Computed values

AmI4O12Pd (space group P1, #1) by r2SCAN -> size of the spin moment per palladium atom with spin-orbit interaction included 0.56 μ_B, size of the spin moment per americium atom with spin-orbit interaction included 5.48 μ_B, net spin magnetic moment including spin–orbit interaction 6.83 μB per formula unit
AmCrO6RaSr (space group C2/c, #15) by r²SCAN+U -> size of the spin moment per chromium atom with spin-orbit interaction included 2.45 μ_B, size of the spin moment per americium atom with spin-orbit interaction included 3.63 μ_B, net spin magnetic moment including spin–orbit interaction 0.86 μB per formula unit
NiTiWO6 (nickel titanium tungsten oxide) (space group P-31c, #163) by r²SCAN+U -> size of the spin moment per nickel atom with spin-orbit interaction included 1.73 μ_B
Ti2CoPt (space group P2/m) by r2SCAN -> size of the spin moment per titanium atom with spin-orbit interaction included 0.35 μ_B, size of the spin moment per cobalt atom with spin-orbit interaction included 1.38 μ_B, net spin magnetic moment including spin–orbit interaction 0.31 μB per formula unit